First-principles data

Calculations on CaNiSi2 (P63/mmc) (-1% uniaxial strain along [0001]) with DFT-PBEsol yield a volume of 16.7 Å³ per atom.
With DFT-PBEsol, we obtain for scandium indium selenide (Sc<sub>2</sub>InSe) (R-3m) (under uniaxial strain of +3% in the [11-20] direction) a volume of 21.9 Å³ per atom.